DFT results

Sr₈As₂N₃ (No. 12) was studied in r2SCAN+rVV10, where its Sr 4d contribution to N(EF) in states per eV per Sr atom equals 0.076, its As 4s contribution to N(EF) in states per eV per As atom equals 0.010, its As 4p contribution to N(EF) in states per eV per As atom equals 0.11 and its N 2p contribution to N(EF) in states per eV per N atom equals 0.023.